PET-OMAD-S+D3(BJ) (machine-learned potential) run on BaGaH5 [F-43m] finished: cell volume V = 304.3 Å³, number of formula units Z = 4, volume per atom = 10.87 Å³
r2SCAN meta-GGA run on antiperovskite AlY3C finished: conventional cell volume (5 atoms) = 116.8 Å³, volume per atom = 23.35 Å³
DFT-LDA run on Cs2Ga2Br3F3 [R3m] finished: volume of the unit cell (hexagonal axes) = 718.8 Å³, number of atoms in the cell = 30
r2SCAN+rVV10 run on Ba2NbN3 [Cmc21] finished: conventional cell volume = 427.2 Å³, number of atoms in the cell = 24
rev-vdW-DF2 run on AsTeI [P3m1] finished: unit cell volume = 95.22 Å³, number of formula units Z = 1, volume per atom = 31.74 Å³
r2SCAN+rVV10 run on NiAu [P4/nmm] finished: volume of the unit cell = 55.52 Å³, number of formula units Z = 2
GGA-PBEsol run on W [Pm-3n] finished: conventional cell volume (8 atoms) = 127.4 Å³
r2SCAN+U run on MgNi2TeO6 [R3] finished: unit cell volume (hexagonal axes, 30 atoms) = 314.7 Å³, volume per atom = 10.49 Å³
r2SCAN meta-GGA run on Y2Sc3Pt2 [C2/c] finished: cell volume V (28 atoms) = 665.8 Å³
r2SCAN meta-GGA run on La2Cu2In [P4/mbm] finished: cell volume (Z = 2) = 242.7 Å³
r2SCAN meta-GGA run on HfTaC2 [P4/mmm] finished: unit cell volume (4 atoms) = 47.07 Å³
r2SCAN+D4 run on SbOF [P21/c] finished: conventional cell volume (12 atoms) = 193.6 Å³
MACE-MPA-0 (machine-learned potential) run on TiRhCu [C2/c] finished: volume of the conventional unit cell = 169.5 Å³, number of atoms in the cell = 12
GGA-PBEsol run on Fe5Co2Ni [R3m] finished: unit cell volume (hexagonal axes) = 263.8 Å³, number of formula units Z = 3, volume per atom = 10.99 Å³
PET-OMAD-S (machine-learned potential) run on SrCaRu2Ge2 [P4mm] finished: unit-cell volume = 127.8 Å³, number of formula units Z = 1
PET-OMat-S (machine-learned potential) run on FePt2Ni [Pmmm] finished: unit cell volume (4 atoms) = 52.65 Å³